Calculated properties

| Compound | Symmetry | Method | Share of polar phonons in the pure crystal's scattering of electrons at 600 K [%] | Ratio of the best axis's peak power factor with electrons at 600 K by AMSET to the worst axis's at that doping | Peak power factor with electrons at 600 K by AMSET along the best axis [μW/(cm K²)] | Conductivity with 10¹⁹ electrons per cm³ at 600 K by AMSET [S/cm] | Mobility with 10¹⁹ electrons per cm³ at 600 K by AMSET [cm²/(V s)] |
|---|---|---|---|---|---|---|---|
| Mg2GeSiN4 | Pmn21 | AMSET without the carriers' screening of phonons (r²SCAN's bands fitted to HSE06's, with spin-orbit coupling) | 85 | 1.8 | 4.1 | 67 | 42 |